We ran HSE06 on a H interstitial defect (H_i) in Ag2BeGeS4 (#82) and found that its charge-state transition level (+/−) referenced to the VBM is 1.87 eV and its charge-state transition level (+/−) under the CBM is 0.79 eV.
When a (010)-oriented surface of K(H2SO4)(HSO4) (#14) (terminated by 2 O over a half-occupied layer of K and S) is calculated with r2SCAN, the surface energy σ is 0.2 J/m².
When SrRhGa (#129) (+1.5% biaxial strain in the (001) plane, other dimensions held) is calculated with LDA, the calculated band gap Eg is 0.0 eV.
When a K interstitial defect (K_i) in ordered Mg0.5Hg0.5SiP2 (#82) is calculated with r2SCAN, against HSE06's band edges, the defect donor level below the conduction band edge is 0.14 eV, the EA − EV is 2.06 eV and the deepest defect energy level (above the VBM or below the CBM, whichever is closer) is 0.14 eV.
We ran PBEsol on Be3N2 (#194) (+1.2% biaxial strain in the (0001) plane) and found that its wavenumber of the lowest-lying optical phonon at the Brillouin zone centre (negative if imaginary) is 218.7 cm⁻¹.
When the Mn5Si3-type V5Si3(0001) surface (terminated by a half-occupied layer of V over V3Si3) is calculated with r2SCAN, the surface energy σ is 2.3 J/m².
When Sr2MnHfS5 (#36) is calculated with r2SCAN and PBEsol+U, the ε∞ is 6.47, the lattice contribution to the static dielectric constant is 15.9, the RI is 2.54, the birefringence δ is 0.258, the electronic zero-frequency reflectivity R(0) is 0.190 and the electronic contribution to the polarizability is 32.3 Å³ per formula unit.
When Au3GeP7 (P21/m) is calculated with r2SCAN, the magnetization M is 0.0 Bohr magnetons per atom.
When Na3Y(PO4)2 (#12) is calculated with r2SCAN, the E above hull is 11 meV per atom, the cohesive energy Ec is 5.40 eV atom⁻¹ and the volumetric mass density is 3.33 g/cm3.
When Cs6Au2HCl3 (#12) is calculated with r2SCAN+rVV10, the splitting of the top two valence bands is 0.69 eV.
We ran r2SCAN+rVV10 on C8H20N6S2 (#9) and found that its E above hull is 122 meV per atom, its cohesive energy Ec is 4.15 eV atom⁻¹ and its volumetric mass density is 1.36 g/cm3.
When Cd2PdBr8 (#12) is calculated with r2SCAN+rVV10, the hole effective mass at 25° from [101] is 1.3 m_e, the hole effective mass along b is 1.6 m_e and the hole effective mass at 13° from [10−1] is 6.4 m_e.